DFT results

DFT (PBEsol) run on AlGaMgS3Se (Cm) finished: enthalpy of formation = -0.99 eV per atom
DFT-LDA run on CeAu2Al (Fm-3m) (remark: doubtful: the average over energy may be far from the value at the Fermi level itself, and can even change the other way) finished: DOS within ~0.2 eV of EF = 1.464 states/eV per atom
DFT (PBEsol) run on NiB (P63/mmc) finished: lowest optical phonon frequency at Γ (imaginary shown as negative) = 207.0 cm^-1
r²SCAN+rVV10 run on AgLa2As (Cmcm) finished: saturation magnetic polarisation Js = 0.028 T, spin polarization at the Fermi level = -34 %
DFT (r2SCAN) run on Cu6SrP2 (P4/mmm) finished: root-mean-square displacement of Sr along one axis at 0 K = 0.045 Å, root-mean-square displacement of Cu along one axis at 0 K = 0.049 Å, root-mean-square displacement of P along one axis at 0 K = 0.052 Å
r²SCAN+rVV10 run on Ag2BaGeSe2S2 (C2) finished: Bader volume averaged over Ag sites = 22.5 Å^3, Bader volume averaged over Ba sites = 26.5 Å^3, Bader volume averaged over Ge sites = 13.7 Å^3, Bader volume averaged over Se sites = 29.8 Å^3, Bader volume averaged over S sites = 26.6 Å^3
hybrid DFT (HSE06) run on ZrCuP2 (P4/nmm) finished: DOS within ~0.2 eV of EF = 0.262 states/eV per atom
DFT (r2SCAN) run on PtLiH3 (Cmcm) finished: enthalpy of formation = -0.30 eV per atom
r²SCAN+rVV10 run on C16H18Se2 (P-1) finished: electron DOS mass mde = 2.6 m_0, conduction-band effective DOS at 300 K = 1.1e+20 cm^-3, energy difference between the first and second conduction bands = 0.53 eV, mh* = 6.9 m_0, hole DOS effective mass = 6.2 m_0, NV (300 K) = 3.9e+20 cm^-3
DFT (r2SCAN) run on Zr2CoIrSb2 (Pm) finished: Bader volume averaged over Zr sites = 14.5 Å^3, Bader volume averaged over Co sites = 16.3 Å^3, Bader volume averaged over Ir sites = 24.3 Å^3, Bader volume averaged over Sb sites = 24.9 Å^3
r²SCAN shifted to the HSE06 gap run on LiPbC2O6 (R-3) finished: direct-transition absorption coefficient α(589 nm) = 31 per μm
DFT (r2SCAN) run on GaZnAgS3 (Cm), self-trapped electron (remark: no self-trapped carrier was found) finished: E_trap = 0.00 eV
r²SCAN+rVV10 with HSE06 band edges run on Xe(100) [Fm-3m]/CaIr2P2(10-10) [P3221] finished: band offset VBM(Xe) − VBM(CaIr2P2) = -4.98 eV, band offset CBM(Xe) − CBM(CaIr2P2) = 1.32 eV
r²SCAN+rVV10 with HSE06 band edges run on CoSb3(110) [Im-3]/CdZnTe2(100) [P-4m2] [zincblende (110)] finished: band offset VBM(CoSb3) − VBM(CdZnTe2) = 0.77 eV
DFT (r2SCAN) run on Ni9Nb2Sc (P4/mmm) finished: shear modulus G = 63.1 GPa, modulus of elasticity = 171 GPa, Poisson's ratio (μ) = 0.36, ρ_calc = 8.62 g/cc, bulk modulus of elasticity = 201 GPa, universal anisotropy index (5G_V/GR + KV/KR − 6) = 0.06
r²SCAN+rVV10 run on GdSeBr (Pmmn) finished: TN = 4.2 K, T_MFA = 11 K, Curie–Weiss temperature = -21 K